Calculations on Heusler FeCo2Ga (at 4.5 GPa) with WC yield a density of states within about 0.2 eV of the Fermi level of 0.280 states/eV per atom, a mean Fermi velocity of 6.012 10⁵ m/s, a spin polarisation near the Fermi level of 54.22 % and a largest spin moment on one atom of 2.728 μB.
Calculations on Ag2VF6 (space group P21/c) with r²SCAN+U shifted to the HSE06 gap yield a refractive index at long wavelengths of 1.73, an electronic permittivity of 2.99, a refractive index at 589 nm of 1.77, a birefringence at long wavelengths of 0.081, a birefringence at 589 nm of 0.097 and a Abbe number of 20.
Calculations on orthorhombic FeIn2 (space group Fmmm) (cell parameters taken from FeSn2) with LDA yield a net magnetic moment of 0.00 μB/atom.
Calculations on monoclinic Rh2S2BrCl (space group Cm) with r²SCAN+rVV10 yield a nearest neighbours (Rh–S) of 2.28 Å, a nearest neighbours (Rh–Cl) of 2.50 Å and a nearest neighbours (Rh–Br) of 2.59 Å.